Computed values

crystal & space group & method & logarithmic average phonon frequency ω_log in r2SCAN [meV] & r2SCAN London penetration depth λ_L in the clean limit [nm] & r2SCAN superconducting coherence length in the clean limit [nm] & Fermi-surface variation of the superconducting energy gap Δ calculated with r2SCAN [%] & electron–phonon coupling constant times mean square phonon energy in r2SCAN [meV²] \\
\hline
HfZr2Pd & No. 63 & r²SCAN & 11.5 & 106 & 40 & 78 & 157 \\